YAl3O6 [C2/m]
functional: MACE-MPA-0 (machine-learned potential)
volume of the conventional unit cell: 233.1 Å³
number of atoms in the cell: 20

AuZn [I41/amd]
functional: PET-OMAD-S (machine-learned potential)
volume of the conventional unit cell: 122.2 Å³
number of formula units Z: 4

CoCu7 [P-6m2]
functional: DFT-r2SCAN
unit-cell volume: 91.81 Å³
number of formula units Z: 1

AgAlO2 [P3m1]
functional: DFT-PBE
conventional cell volume (4 atoms): 51.57 Å³

TlIn3As4 [P3m1]
functional: DFT-PBEsol
unit-cell volume: 229.8 Å³
number of atoms in the cell: 8
volume per atom: 28.73 Å³

NbNiCo4 [F-43m]
functional: PET-OMat-S (machine-learned potential)
cell volume V (24 atoms): 288.8 Å³
volume per atom: 12.03 Å³

WHfS2Se2 [Pm]
functional: r2SCAN+D3(BJ)
cell volume V: 254.7 Å³
number of atoms in the cell: 12

SrCaZn2Sn2 [P3m1]
functional: DFT-r2SCAN
remark: doubtful: it relaxed to a cell whose proportions differ from the given one's by over 8%
unit cell volume: 159.3 Å³
number of atoms in the cell: 6

wurtzite ZnO [P63mc]
functional: DFT-PBE
unit cell volume: 49.64 Å³
number of atoms in the cell: 4

Ta49As6Se17 [Pm]
functional: r2SCAN+rVV10
volume of the unit cell (72 atoms): 1322 Å³
volume per atom: 18.36 Å³

Fe3AlGe2 [P4/mmm]
functional: PET-OMat-S (machine-learned potential)
unit cell volume: 71.22 Å³
number of atoms in the cell: 6
volume per atom: 11.87 Å³

Cs2KCuO2 [P42/mnm]
functional: r2SCAN+rVV10
unit cell volume: 302.0 Å³
number of formula units Z: 2